Simulation summary

DFT-LDA predicts that post-perovskite CaIrO3 (remark: doubtful) has a conventional cell volume of 216.8 Å³ and a number of atoms in the cell of 20.
r2SCAN+U gives orthorhombic barium molybdenum fluoride (Ba2MoF6) (space group Cmce) a conventional cell volume (Z = 4) of 676.4 Å³.
DFT (PBEsol) predicts that hexagonal Pd2Au3AgIn3 intermetallic (space group P-62m) has a conventional cell volume of 159.4 Å³ and a number of formula units Z of 1.
AM05 predicts that rhombohedral LaAlO3 (space group R-3c) has a conventional cell volume (hexagonal axes, 30 atoms) of 326.2 Å³.
HSE06 hybrid DFT predicts that tetragonal Pb4S2SeTe (space group P4mm) has a conventional cell volume of 239.0 Å³ and a number of formula units Z of 1.
rev-vdW-DF2 gives GeAsF7 (space group R3m) a conventional cell volume (hexagonal axes, 27 atoms) of 497.9 Å³.
r2SCAN meta-GGA predicts that orthorhombic AlOCl (space group Pmmn) has a conventional cell volume (6 atoms) of 92.16 Å³ and a volume per atom of 15.36 Å³.
DFT (PBE) gives cubic MoFe2Al intermetallic (space group Fm-3m) (remark: not the ground state) a conventional cell volume of 200.6 Å³ and a number of formula units Z of 4.
r2SCAN meta-GGA predicts that orthorhombic Ti3Tc intermetallic (space group Immm) has a conventional cell volume of 128.6 Å³ and a number of atoms in the cell of 8.
DFT (PBEsol) gives tetragonal titanium vanadium nickel silicide (TiVNi2Si4) (space group I4/mmm) a conventional cell volume (Z = 2) of 193.7 Å³.
r2SCAN meta-GGA predicts that tetragonal Fr5HF4 (space group I4/m) has a conventional cell volume (Z = 2) of 600.0 Å³ and a volume per atom of 30.00 Å³.
DFT (PBEsol) predicts that tetragonal Dy2Pd2Cd intermetallic (space group P4/mbm) has a conventional cell volume of 214.9 Å³ and a number of formula units Z of 2.
HSE06 hybrid DFT gives Ta3Nb5Pt2 (space group Amm2) a conventional cell volume of 346.2 Å³, a number of atoms in the cell of 20 and a volume per atom of 17.31 Å³.
PET-MAD-S 1.6 (machine-learned potential) predicts that tetragonal TaNb6 intermetallic (space group I4/mmm) has a conventional cell volume (14 atoms) of 255.1 Å³ and a volume per atom of 18.22 Å³.
r2SCAN+U gives monoclinic strontium copper ruthenium oxide (SrCuRuO6) (space group C2) a conventional cell volume (18 atoms) of 240.8 Å³ and a volume per atom of 13.38 Å³.
DFT (PBEsol) gives MgZnTe2 (space group R3m) a conventional cell volume (hexagonal axes) of 366.1 Å³ and a number of formula units Z of 3.
r2SCAN meta-GGA gives monoclinic LaHf2Cd3In6 intermetallic (space group C2/m) a conventional cell volume (Z = 2) of 550.9 Å³.
PET-OMAD-S (machine-learned potential) gives tetragonal MgLa4Cu intermetallic (space group P4/mmm) (remark: doubtful: it relaxed to a cell whose proportions differ from the given one's by over 8%) a conventional cell volume of 173.6 Å³ and a number of atoms in the cell of 6.
HSE06 hybrid DFT predicts that tetragonal Hf3Nb2C3N2 (space group I4/mmm) has a conventional cell volume of 231.5 Å³ and a number of atoms in the cell of 20.
r2SCAN meta-GGA predicts that orthorhombic LiIn2BiSeS (space group Imm2) has a conventional cell volume (Z = 2) of 344.2 Å³ and a volume per atom of 28.68 Å³.
DFT-LDA predicts that tetragonal plutonium nickel silicide (PuNi2Si2) (space group I4/mmm) has a conventional cell volume of 141.5 Å³ and a number of atoms in the cell of 10.
r2SCAN meta-GGA gives rock-salt TiN (space group Fm-3m) a conventional cell volume (8 atoms) of 75.83 Å³ and a volume per atom of 9.478 Å³.
DFT (PBE) predicts that In2GaAlS6 (space group R3) has a conventional cell volume (hexagonal axes) of 612.3 Å³ and a number of formula units Z of 3.
DFT-LDA predicts that Pb5Se4Te (space group C2/m) has a conventional cell volume (20 atoms) of 560.1 Å³ and a volume per atom of 28.01 Å³.
r2SCAN+rVV10 predicts that orthorhombic Pb3Se2S (space group Cmcm) has a conventional cell volume of 661.4 Å³ and a number of formula units Z of 4.
MACE-MPA-0 (machine-learned potential) gives cubic MnRh intermetallic (space group Pm-3m) a conventional cell volume (Z = 1) of 28.30 Å³ and a volume per atom of 14.15 Å³.
r2SCAN meta-GGA predicts that AgIn3As2S2 (space group P-4m2) has a conventional cell volume of 212.2 Å³ and a number of formula units Z of 1.
rev-vdW-DF2 predicts that Ag4Ga4Se7Te (space group P3m1) has a conventional cell volume of 413.0 Å³ and a number of formula units Z of 1.
r2SCAN+U predicts that monoclinic uranium plutonium oxide (UPuO5) (space group C2/c) has a conventional cell volume of 449.7 Å³ and a number of formula units Z of 4.
SevenNet-0 (machine-learned potential) predicts that monoclinic titanium tin oxide (TiSn7O16) (space group C2) has a conventional cell volume of 582.9 Å³ and a number of atoms in the cell of 48.
DFT (PBE) gives MgZn3SnO6 (space group R3m) a conventional cell volume (hexagonal axes) of 406.4 Å³, a number of formula units Z of 3 and a volume per atom of 12.31 Å³.
MACE-MPA-0 (machine-learned potential) gives orthorhombic Pd3Ag2CuSn2 intermetallic (space group Pmm2) a conventional cell volume (8 atoms) of 136.0 Å³.